Within r2SCAN, L21 Co$_2$MnSn is found to have a conventional cell volume (Z = 4) of 211.2 Å³.
Ga$_2$PBi (I$\bar{4}$2d, No. 122) was studied in PBEsol, where its conventional cell volume equals 401.1 Å³, its number of atoms in the cell equals 16 and its volume per atom equals 25.07 Å³.
LuLiO2 (P63/mmc) was studied in PBEsol+U+D3, where its conventional cell volume equals 112.3 Å³ and its number of atoms in the cell equals 8.
CrRuCa2O6 (No. 123) was studied in PBE+U, where its conventional cell volume equals 117.6 Å³ and its number of atoms in the cell equals 10.
Li2Al2SeTe3 (C2) was studied in LDA, where its conventional cell volume equals 432.6 Å³ and its number of formula units Z equals 2.
Within SevenNet-l3i5 (machine-learned potential), Pb4SSeTe2 (No. 123) is found to have a conventional cell volume of 257.8 Å³ and a number of formula units Z of 1.
Within PET-OMat-S (machine-learned potential), Zn$_3$SeTe$_2$ (P$\bar{3}$m1, No. 164) is found to have a conventional cell volume (Z = 1) of 135.5 Å³.
Cu$_2$CdGeTe$_2$Se$_2$ (Fmm2, No. 42) was studied in r2SCAN+rVV10, where its conventional cell volume equals 812.8 Å³ and its number of atoms in the cell equals 32.
Within r2SCAN, molybdenum(IV) oxide (MoO$_2$) (Fm$\bar{3}$m, No. 225) is found to have a conventional cell volume of 119.4 Å³ and a number of atoms in the cell of 12.
Within PBEsol, Ba$_4$Mg$_4$Si$_3$Ge (Pm, No. 6) is found to have a conventional cell volume of 324.4 Å³ and a number of formula units Z of 1.
Within r2SCAN, SmCuS$_2$ (P2$_1$/c, No. 14) is found to have a conventional cell volume of 309.8 Å³ and a number of formula units Z of 4.
Within r2SCAN+U+rVV10, YCrF$_6$ (C2/m, No. 12) is found to have a conventional cell volume of 203.4 Å³ and a number of atoms in the cell of 16.